Computed values

Calculations on face-centered cubic titanium (-0.8% isotropic strain within the (111) plane) with GFN1-xTB (tight binding) yield an energy relative to the unstrained cell of 1.097 meV/atom and a mean in-plane stress, positive in tension of -2.088 GPa.
With PBEsol, we obtain for PbAs₂O₆ in P3̄1m a density of 6.538 g/cm³, a mean distance to the nearest neighbour of 1.932 Å, a lattice constant a of 4.925 Å, a lattice constant c of 5.478 Å and a mean distance from the Pb site to its 6 nearest neighbours of 2.537 Å. As measured, it has a density of 6.42 g/cm³ (288 K) and a = 4.87, c = 5.49 Å (PbSb2O6 type).